[HSE06 with charged-cell correction] SiC (polytype 4H, dopant Al, dopant concentration 10^19.9/cm³, growth temp. 2000 °C, anion share 1): acceptor transition level relative to the VBM = 0.213 eV